formula  symmetry  method  remark  result
tetragonal ordered Mg0.5Hg0.25Zn0.25S  No. 121  r²SCAN  signs depend on the cell's orientation  piezoelectric stress coefficient e14 -0.30 C/m²; piezoelectric stress coefficient e36 -0.34 C/m²
monoclinic MnFe3Te4  No. 8  r²SCAN+U and HSE06  signs depend on the cell's orientation  piezoelectric stress coefficient e11 -0.02 C/m²; piezoelectric stress coefficient e12 0.01 C/m²; piezoelectric stress coefficient e13 0.02 C/m²; piezoelectric stress coefficient e15 0.08 C/m²; piezoelectric stress coefficient e24 -0.05 C/m²; piezoelectric stress coefficient e26 0.03 C/m²
orthorhombic BaTeS3  No. 33  r²SCAN+rVV10 and r²SCAN  signs depend on the cell's orientation  piezoelectric stress coefficient e15 -0.25 C/m²; piezoelectric stress coefficient e24 -0.21 C/m²; piezoelectric stress coefficient e31 -0.06 C/m²; piezoelectric stress coefficient e32 -0.09 C/m²; piezoelectric stress coefficient e33 -0.26 C/m²
orthorhombic Cs2S3  No. 36  r²SCAN+rVV10 and r²SCAN  signs depend on the cell's orientation  piezoelectric stress coefficient e15 0.09 C/m²; piezoelectric stress coefficient e24 0.02 C/m²; piezoelectric stress coefficient e31 -0.12 C/m²; piezoelectric stress coefficient e32 0.02 C/m²; piezoelectric stress coefficient e33 0.09 C/m²
tetragonal AgZn2AlO4  No. 121  r²SCAN  signs depend on the cell's orientation  piezoelectric stress coefficient e14 -0.56 C/m²; piezoelectric stress coefficient e36 -0.64 C/m²
ZnGa2Te2S2  P1  r²SCAN+rVV10 and r²SCAN  signs depend on the cell's orientation  piezoelectric stress coefficient e21 -0.01 C/m²; piezoelectric stress coefficient e22 0.03 C/m²; piezoelectric stress coefficient e23 0.01 C/m²; piezoelectric stress coefficient e24 -0.03 C/m²; piezoelectric stress coefficient e25 -0.07 C/m²; piezoelectric stress coefficient e26 0.04 C/m²
AgAlP2S6  C2  r²SCAN+rVV10 and r²SCAN  signs depend on the cell's orientation  piezoelectric stress coefficient e14 -0.01 C/m²; piezoelectric stress coefficient e16 0.04 C/m²; piezoelectric stress coefficient e21 0.03 C/m²; piezoelectric stress coefficient e22 -0.04 C/m²; piezoelectric stress coefficient e23 0.00 C/m²; piezoelectric stress coefficient e25 0.00 C/m²
SeS2  C2  r²SCAN+rVV10 and r²SCAN  signs depend on the cell's orientation  piezoelectric stress coefficient e34 0.12 C/m²; piezoelectric stress coefficient e36 0.00 C/m²